When rhombohedral LiZr2Rh2CuSn2 [R3m] (temperature: 300) is calculated with derived from AMSET without the carriers' screening of phonons (r2SCAN's bands fitted to HSE06's, with spin-orbit coupling), and from the phonons' Boltzmann equation (r2SCAN+rVV10), the p-type zT_max at 600 K with κ_lat extrapolated from 300 K is 2.30.